| Crystal | Space group | System | Theory | Remark | Result |
|---|---|---|---|---|---|
| tetragonal Si4C3Ge | I-42m | - | r2SCAN | - | mean atomic volume 12.5 Å^3/atom |
| orthorhombic LiTa3O8 | Pmma | - | HSE06 | - | calculated smallest direct gap 4.46 eV; bandgap calculated with spin–orbit coupling (SOC) 3.86 eV; calculated min. direct gap (incl. SOC) 4.42 eV |
| a-O0.4545Si0.3636N0.1818 | - | substitutional platinum on the silicon site | HSE06 | this method missed its lab check in oxides; a learned potential made the glass; HSE06 spreads holes too much in silica; only 3 of 6 sites gave a value; often inside a band | site-to-site standard deviation of the vertical transition level (0 → +1) relative to the valence band maximum 0.60 eV |
| Ba2Sn3O8 | R-3m | - | r2SCAN | - | mean atomic volume 16.4 Å^3/atom |
| BiSnSe | R3m | - | r2SCAN+rVV10 | - | real permittivity ε′ at 633 nm 14; ε2 at 633 nm 22 |
| monoclinic Y5ScP6 | C2/m | - | r2SCAN | - | real permittivity ε′ at 633 nm 8.0; ε2 at 633 nm 10 |
| HfAgZn14 | Amm2 | - | r2SCAN | - | electronic density of states N(EF) with SO coupling 0.24 per eV per atom |
| trigonal Ta2Ru | P-3m1 | - | MS0 | - | mean density of states in a window of roughly ±0.2 eV centred on EF 0.360 states/eV per atom; energy relative to the I4/mmm phase -30.13 meV atom⁻¹ |
| tetragonal LaCeAsO2 | I4mm | - | r2SCAN | - | basal-plane hole effective mass 0.56 m_0; hole mass parallel to the c-axis 3.5 m_0 |
| trigonal TlSmGeBr6 | P312 | - | r2SCAN+rVV10 | 4f levels left out | calculated VBM–CBM gap 3.38 eV |
| monoclinic La4Ni2N | C2/m | - | r2SCAN | - | unscreened intraband plasma energy 2.51 eV; lowest unscreened intraband plasma energy over electric-field directions 2.26 eV; lowest-energy plasmon 11.28 eV; solar absorptance αs (opaque) 45 %; VLT (10 nm film) 28 %; hyperbolic window width 0.00 eV |
| LuNbO4(110) on top of SrSe(100) | - | - | r2SCAN+rVV10 with HSE06 band edges | - | Ev(LuNbO4) - Ev(SrSe) -2.13 eV; Ec(LuNbO4) - Ec(SrSe) 0.13 eV |